Calculated properties

CuSn(NH3)2(OH)6 (P-1) by r²SCAN+rVV10 → elastic constant (C11) 83.8 GPa, elastic constant (C12) 23.3 GPa, elastic constant (C13) 21.7 GPa, elastic constant (C22) 83.3 GPa, elastic constant (C23) 27.4 GPa, elastic constant (C33) 81.7 GPa
WMo5 (C2/m) by r²SCAN → elastic constant (C46) -0.5 GPa
FeCo3B4 (Pm) by r²SCAN → elastic constant (C46) 3.2 GPa
K7(P6O18)(NO3)·H2O (P1) by r²SCAN → elastic constant (C24) 1.1 GPa, elastic constant (C25) -0.7 GPa, elastic constant (C26) 1.9 GPa, elastic constant (C34) -0.1 GPa, elastic constant (C35) 0.3 GPa, elastic constant (C36) -2.0 GPa